With DFT-r2SCAN, we obtain for B₄CrSm [Pbam, No. 55] a total magnetic moment μ_tot excluding 4f electrons of 0.00 μB per formula unit.